Calculated properties

Task: estimate the r2SCAN result for the neutral O vacancy (Vac_{O}) in tetragonal V3TaO10 [P4] (O-rich conditions).
Answer: formation energy 2.0 eV

Q: What does r2SCAN+rVV10 give for the neutral Te vacancy (V_{Te}) in tetragonal ordered Mg0.5Hg0.5Te [I-42d] (Te-rich conditions)?
A: The formation energy is 2.1 eV.